First-principles data

PdPuCl6 in C2/m by r²SCAN+rVV10 => energy above hull 55 meV/atom, cohesive energy 3.56 eV/atom, density 4.39 g/cm³, formation energy with spin-orbit coupling -1.566 eV/atom
SiSe2 in P-4m2 by r²SCAN+rVV10 => mean Bader charge (Si) 2.15 e, mean Bader charge (Se) -1.07 e
Y2SiO4S in Pbcm, at 300 K by DFT-r2SCAN => median free path (heat carriers) 15 nm, median speed (heat carriers) 3.1 km/s, median lifetime (heat carriers) 5.4 ps
Ba3Al2Sn2 in Immm by DFT-r2SCAN => highest phonon energy 46 meV
K2Pt(IO3)6 in R-3, CB electrons by HSE06 + SOC (remark: The electrons are so heavy that they may hop rather than move in bands, which the calculation assumes) => Seebeck coefficient at 900 K (doping 1e+18 per cm³) -841 μV/K, Seebeck coefficient at 900 K (doping 1e+19 per cm³) -642 μV/K, Seebeck coefficient at 900 K (doping 1e+20 per cm³) -444 μV/K, Seebeck coefficient at 900 K (doping 1e+21 per cm³) -247 μV/K
Ca3Cu2O4Cl2 in I4/mmm by DFT-r2SCAN => Neel temperature 262 K, mean field temperature 439 K, Curie Weiss temperature -308 K, magnon bandwidth 548 meV, fastest magnon speed 170 km/s
C12H8MnN8 in P2_1 by r²SCAN+rVV10 => energy above hull 234 meV/atom, cohesive energy 5.24 eV/atom, density 1.75 g/cm³
MgZnSe2 in Pmc21, at 300 K by r²SCAN+rVV10 => lattice thermal conductivity 12 W/(m K), isotopically pure lattice thermal conductivity 13 W/(m K), lattice thermal conductivity in 100 nm grains 6.0 W/(m K), lattice thermal diffusivity 7.5 mm²/s, isochoric heat capacity 1.59 MJ/(m³ K), heat capacity weighted anharmonic linewidth percent of frequency 0.82
Cu2CdO4 in P2/c by r²SCAN+rVV10 => volume 12.0 Å³ per atom
Si (100) covered by YC2 by r²SCAN with HSE06 band edges (remark: this method failed its lab check) => electron barrier 0.14 eV, hole barrier 0.98 eV
BeCdHg3S5 in P1 by DFT-HSE06 => volume 23.0 Å³ per atom
Rb2Mn3S4 in Ibam by r²SCAN+rVV10 => quadrupole coupling size (S) 4.35 MHz, highest NQR line (S) 2.20 MHz